DFT results

NaCaIrH₆ in F-43m; r²SCAN; vibrational entropy at 50 K 10.8 J/(mol K); vibrational entropy at 100 K 37.8 J/(mol K); vibrational entropy at 200 K 84.6 J/(mol K); vibrational entropy at 298 K 123.3 J/(mol K); vibrational entropy at 600 K 216.9 J/(mol K); vibrational entropy at 1000 K 306.9 J/(mol K)
Y2Ir3Al5 in Cmc21; r²SCAN; energy above the convex hull 90 meV per atom; cohesive energy (E_coh) 5.65 eV/atom; density of states at the Fermi energy 0.45 per eV per atom; γ_band 10.6 mJ/(mol K²); ρ 8.29 g/cm³; formation energy E_f calculated with spin–orbit coupling (SOC) -0.884 eV/atom
Zn₂As₂O₇ (zinc pyroarsenate) in C2/c; a learned potential, harmonic, at constant volume, on a structure that the potential relaxed and DFT didn't; lattice specific heat Cv at 298 K (harmonic phonons, ML potential) 198 J/(mol K)
TcO₃ (technetium trioxide) in Pm-3m; r²SCAN; energy above the convex hull 14 meV per atom; cohesive energy (E_coh) 5.14 eV/atom; density of states at the Fermi energy 0.24 per eV per atom; γ_band 2.24 mJ/(mol K²); ρ 4.66 g/cm³
MnPd₅Zn₆ in Immm; r²SCAN; energy above the convex hull 7 meV per atom; cohesive energy (E_coh) 3.22 eV/atom; density of states at the Fermi energy 0.26 per eV per atom; γ_band 7.3 mJ/(mol K²); ρ 9.65 g/cm³
Ba₃RhIn₂ in C2/c; r²SCAN; energy above the convex hull 37 meV per atom; cohesive energy (E_coh) 3.17 eV/atom; density of states at the Fermi energy 0.63 per eV per atom; γ_band 8.94 mJ/(mol K²); ρ 5.39 g/cm³
Cr₄GeC₂As in P-6m2; r²SCAN; energy above the convex hull 43 meV per atom; cohesive energy (E_coh) 4.57 eV/atom; density of states at the Fermi energy 0.54 per eV per atom; γ_band 10.24 mJ/(mol K²); ρ 6.60 g/cm³
Y₂TeO₆ in P2₁2₁2₁; r²SCAN; vibrational entropy at 50 K 9.0 J/(mol K); vibrational entropy at 100 K 38.7 J/(mol K); vibrational entropy at 200 K 107.1 J/(mol K); vibrational entropy at 298 K 167.4 J/(mol K); vibrational entropy at 600 K 300.6 J/(mol K); vibrational entropy at 1000 K 409.5 J/(mol K)
NiPt₃Si₄Ge₄ in P4/mmm; PBEsol+DMFT; Sommerfeld coefficient γ 10.91 mJ/(mol K²)
amorphous Hf70Cu30; r²SCAN (remark: a learned potential made the glass); DOS at EF 0.86 per eV per atom; bare band specific-heat coefficient γb 2.4 ×10⁻⁴ k_B/K per atom
La₃Al₃Ge₂ in Cmcm; r²SCAN; energy above the convex hull 68 meV per atom; cohesive energy (E_coh) 4.48 eV/atom; density of states at the Fermi energy 0.57 per eV per atom; γ_band 10.72 mJ/(mol K²); ρ 5.23 g/cm³
BeBr₂ (beryllium bromide) in Ibam; r²SCAN+rVV10; molar heat capacity at constant volume at 50 K 27.3 J/(mol K); molar heat capacity at constant volume at 100 K 42.3 J/(mol K); molar heat capacity at constant volume at 200 K 57.3 J/(mol K); molar heat capacity at constant volume at 298 K 64.8 J/(mol K); molar heat capacity at constant volume at 600 K 72.0 J/(mol K); molar heat capacity at constant volume at 1000 K 73.8 J/(mol K) [observed: heat capacity 69.4 J/(mol K) (298 K)]
Mo₃Al₂C in P4₁32, (001) surface plane, 5.1 Å film; PBEsol+DMFT; Sommerfeld coefficient γ 15.900 mJ/(mol K²)
Y₃CoGa₃Si₂ in P-62m; r²SCAN; energy above the convex hull 110 meV per atom; cohesive energy (E_coh) 4.57 eV/atom; density of states at the Fermi energy 0.23 per eV per atom; γ_band 4.86 mJ/(mol K²); ρ 5.86 g/cm³
Li3CuP3 in C2/m; r²SCAN; energy above the convex hull 10 meV per atom; cohesive energy (E_coh) 3.25 eV/atom; density of states at the Fermi energy 0.18 per eV per atom; γ_band 2.94 mJ/(mol K²); ρ 2.82 g/cm³
FePdSb₄ in P2₁/c, (001) surface plane, 6.4 Å film; PBEsol+DMFT; Sommerfeld coefficient γ 10.560 mJ/(mol K²)
Sc5CoGa4 in P4/mmm; r²SCAN; energy above the convex hull 26 meV per atom; cohesive energy (E_coh) 4.22 eV/atom; density of states at the Fermi energy 0.38 per eV per atom; γ_band 9.0 mJ/(mol K²); ρ 5.17 g/cm³
Pd3Se8 in R-3; r²SCAN; energy above the convex hull 32 meV per atom; cohesive energy (E_coh) 3.19 eV/atom; density of states at the Fermi energy 0.58 per eV per atom; γ_band 15.2 mJ/(mol K²); ρ 6.67 g/cm³
Ti2(PO4)3 in R-3c; r²SCAN; vibrational entropy at 50 K 20 J/(mol K); vibrational entropy at 100 K 71 J/(mol K); vibrational entropy at 200 K 185 J/(mol K); vibrational entropy at 298 K 287 J/(mol K); vibrational entropy at 600 K 517 J/(mol K); vibrational entropy at 1000 K 716 J/(mol K)
tetragonal Mo5Si3 in I4/mcm; r²SCAN; vibrational entropy at 50 K 8.0 J/(mol K); vibrational entropy at 100 K 46.4 J/(mol K); vibrational entropy at 200 K 131.2 J/(mol K); vibrational entropy at 298 K 196.8 J/(mol K); vibrational entropy at 600 K 327.2 J/(mol K); vibrational entropy at 1000 K 426.4 J/(mol K) [observed: standard entropy 49.556 cal/(mol K) (298 K)]
Na₆O(CO₃)₂ in R-3; r²SCAN, harmonic; upper edge divided by lower edge of the lowest-frequency gap in the r2SCAN phonon spectrum (set to 1 without a gap) 1.11; zero-point energy EZP from r2SCAN phonons 77.7 meV per atom; harmonic vibrational entropy at 298 K from r2SCAN 352 J/(mol K)
Li4RuGa2 in R-3m; r²SCAN, quasi-harmonic to first order, at constant pressure, with the electrons' part, if any; constant-pressure heat capacity Cp at room temperature computed with the r2SCAN functional 158.9 J/(mol K)
BiIn2Se4 in P4/nnc; r²SCAN+rVV10; vibrational entropy at 50 K 57.4 J/(mol K); vibrational entropy at 100 K 130.9 J/(mol K); vibrational entropy at 200 K 233.8 J/(mol K); vibrational entropy at 298 K 299.6 J/(mol K); vibrational entropy at 600 K 419.3 J/(mol K); vibrational entropy at 1000 K 508.2 J/(mol K)
IrPt₂Zn₄ in Cmmm; r²SCAN; energy above the convex hull 89 meV per atom; cohesive energy (E_coh) 3.88 eV/atom; density of states at the Fermi energy 0.28 per eV per atom; γ_band 4.69 mJ/(mol K²); ρ 13.17 g/cm³; formation energy E_f calculated with spin–orbit coupling (SOC) -0.377 eV/atom